Formula, Space group, System, Functional, Transition level above valence band (0/-1) [eV], Transition level below conduction band (0/-1) [eV]
BaAgScS3, Pnma, Ag on Ba's site, r2SCAN with HSE06 band edges, 0.04, 1.85